First-principles data

At the r²SCAN with HSE06 band edges level, interstitial N in Mg3WN4 in Pmn21 (remark: further charges may be stable) shows a unpaired electrons (charge +3) of 0.00, a unpaired electrons (charge +2) of 1, a unpaired electrons (charge +1) of 0.00, a unpaired electrons (charge 0) of 1, a unpaired electrons (charge -1) of 0.00 and a unpaired electrons (charge -3) of 0.00. At the r²SCAN+rVV10 level, Sr2ZnAs2 in Cmc21 (at 300 K) shows a median speed (heat carriers along the best direction) of 1.9 km/s and a median lifetime (heat carriers along the best direction) of 7.6 ps. At the r2SCAN level, hexagonal La₃AgSiS₇ in P6₃ shows a density of 4.65 g/cm³, an energy above competing phases of -32 meV/atom and a cohesive energy of 5.20 eV/atom. At the PET-OMat-S (machine-learned potential) level, tetragonal FeCoPt₄Ni₄ in P4mm shows a formation energy of -0.1 eV per atom. According to r²SCAN+U, triclinic Li₂Cr₃(P₂O₇)₂ in P1̄ has a nearest neighbours (P–O) of 1.50 Å, a nearest neighbours (Li–O) of 1.99 Å and a nearest neighbours (Cr–O) of 2.02 Å. According to r2SCAN, orthorhombic Y₃Mg₂RhIr₂Zn in Amm2 has an elastic constant (C44) of 38.3 GPa, an elastic constant (C55) of 52.0 GPa and an elastic constant (C66) of 50.3 GPa. At the HSE06+SOC level, holes in tetragonal ordered CaSe₀.₇₅S₀.₂₅ in P4/mmm shows a Seebeck coefficient at 300 K (doping 1e+18 per cm³) of 467 μV/K, a Seebeck coefficient at 300 K (doping 1e+19 per cm³) of 277 μV/K, a Seebeck coefficient at 300 K (doping 1e+20 per cm³) of 119 μV/K and a Seebeck coefficient at 300 K (doping 1e+21 per cm³) of 27 μV/K. At the HSE06 level, Cd8Se3Te5 in Cm shows a lattice constant a of 9.059 Å, a lattice constant b of 18.11 Å and a lattice constant c of 7.838 Å. At the r²SCAN+rVV10 level, cubic ThTe (100) on an orthorhombic CoAsS (010) substrate shows a shortest distance across of 2.62 Å and an interface dipole of -0.94 eV. At the r²SCAN+rVV10 level, triclinic C₁₁H₁₁Cl₂N₃O₃ in P1̄ shows a nearest neighbours (H–N) of 1.03 Å, a nearest neighbours (C–H) of 1.08 Å, a nearest neighbours (C–O) of 1.22 Å, a nearest neighbours (C–N) of 1.33 Å, a nearest neighbours (C–C) of 1.38 Å and a nearest neighbours (C–Cl) of 1.72 Å. According to r2SCAN, orthorhombic CaRu₂CP in Cmcm (remark: metallic, and in good metals electrons carry most of the heat) has a bulk over shear modulus of 2.42, a longitudinal sound speed of 6.53 km/s, a transverse sound speed of 3.37 km/s, a mean sound speed of 3.77 km/s, a Debye temperature of 459 K and a minimum lattice thermal conductivity of 1.2 W/(m K). At the mBEEF level, monoclinic Ba₂BiNbO₆ in C2/m (remark: doubtful: it includes the strain energy of another functional's geometry) shows a formation energy of -2.7 eV per atom.